Simulation summary

Compound, Space group, Theory, Result
Rh₅Si₂Y, "Immm, #71", DFT-r2SCAN, interband contribution to ε2 at 3 eV 15; interband contribution to ε2 at 5 eV 6.2
Ca₂Cu₃Ge₄Pd, "P4̄m2, #115", DFT-r2SCAN, interband contribution to ε2 at 0.5 eV 64; interband contribution to ε2 at 0.75 eV 41; interband contribution to ε2 at 1 eV 26; interband contribution to ε2 at 1.25 eV 28; interband contribution to ε2 at 1.5 eV 19; interband contribution to ε2 at 2 eV 8.9
GaHfPdPt, "F4̄3m, #216", DFT-r2SCAN, interband contribution to ε2 at 3 eV 10; interband contribution to ε2 at 5 eV 11
Sr2Ir3AuSn4, P-4m2, DFT-r2SCAN, interband contribution to ε2 at 0.5 eV 86; interband contribution to ε2 at 0.75 eV 59; interband contribution to ε2 at 1 eV 38; interband contribution to ε2 at 1.25 eV 25; interband contribution to ε2 at 1.5 eV 17; interband contribution to ε2 at 2 eV 12
CuIr₃La₂Sn₄, "P4̄m2, #115", DFT-r2SCAN, interband contribution to ε2 at 3 eV 8.9; interband contribution to ε2 at 5 eV 8.8
Ag₃InSn₄Sr₂, "P4̄m2, #115", DFT-r2SCAN, interband contribution to ε2 at 0.5 eV 31; interband contribution to ε2 at 0.75 eV 23; interband contribution to ε2 at 1 eV 16; interband contribution to ε2 at 1.25 eV 16; interband contribution to ε2 at 1.5 eV 17; interband contribution to ε2 at 2 eV 19
BiHfZr, "I4mm, #107", DFT-r2SCAN, interband contribution to ε2 at 0.5 eV 33; interband contribution to ε2 at 0.75 eV 23; interband contribution to ε2 at 1 eV 25; interband contribution to ε2 at 1.25 eV 29; interband contribution to ε2 at 1.5 eV 25; interband contribution to ε2 at 2 eV 25
Au₂Ga₂ScY, "P3̄m1, #164", DFT-r2SCAN, interband contribution to ε2 at 0.5 eV 23; interband contribution to ε2 at 0.75 eV 28; interband contribution to ε2 at 1 eV 27; interband contribution to ε2 at 1.25 eV 29; interband contribution to ε2 at 1.5 eV 22; interband contribution to ε2 at 2 eV 17
FePd2Pt5, I4/mmm, DFT-r2SCAN, interband contribution to ε2 at 0.5 eV 123; interband contribution to ε2 at 0.75 eV 103; interband contribution to ε2 at 1 eV 82; interband contribution to ε2 at 1.25 eV 58; interband contribution to ε2 at 1.5 eV 43; interband contribution to ε2 at 2 eV 27
Au₃Ca₂Ge₄Pt, "P4̄m2, #115", DFT-r2SCAN, interband contribution to ε2 at 0.5 eV 83; interband contribution to ε2 at 0.75 eV 45; interband contribution to ε2 at 1 eV 33; interband contribution to ε2 at 1.25 eV 19; interband contribution to ε2 at 1.5 eV 14; interband contribution to ε2 at 2 eV 9.6
MgNi₂Ti₂, "P4/mbm, #127", DFT-r2SCAN, interband contribution to ε2 at 3 eV 14; interband contribution to ε2 at 5 eV 6.1
YPd2Ga, R-3m, DFT-r2SCAN, interband contribution to ε2 at 3 eV 6.9; interband contribution to ε2 at 5 eV 6.4
MgNScY₂, "P4/mmm, #123", DFT-r2SCAN, interband contribution to ε2 at 0.5 eV 18; interband contribution to ε2 at 0.75 eV 19; interband contribution to ε2 at 1 eV 19; interband contribution to ε2 at 1.25 eV 18; interband contribution to ε2 at 1.5 eV 14; interband contribution to ε2 at 2 eV 15
ScSnTa, "P4/nmm, #129", DFT-r2SCAN, interband contribution to ε2 at 3 eV 13; interband contribution to ε2 at 5 eV 9.0
Ga₄IrNi₃, "I4/mmm, #139", DFT-r2SCAN, interband contribution to ε2 at 0.5 eV 80; interband contribution to ε2 at 0.75 eV 69; interband contribution to ε2 at 1 eV 41; interband contribution to ε2 at 1.25 eV 21; interband contribution to ε2 at 1.5 eV 15; interband contribution to ε2 at 2 eV 12
Al₈Ca₃Sc, "R3m, #160", DFT-r2SCAN, interband contribution to ε2 at 3 eV 13; interband contribution to ε2 at 5 eV 5.6